Simulation summary

- monoclinic Pb4Hf3TiO12 (Pm, No. 6): r2SCAN meta-GGA unit cell volume 279.0 Å³, number of formula units Z 1, volume per atom 13.95 Å³
- tetragonal FePdTi2 (P4/mmm, No. 123): MACE-MPA-0 (machine-learned potential) unit cell volume (4 atoms) 57.72 Å³